Simulation summary

MgPd8 (space group I4/mmm) | EAM (force field) | unit cell volume (Z = 2): 275.4 Å³ | volume per atom: 15.30 Å³